Computed values

Within PET-OMat, by classical dynamics, LaCoGe (space group P4/nmm) (temperature: 1200) is found to have a mean α_L (300–1200 K) from uMLIP molecular dynamics of 13.4 ppm/°C.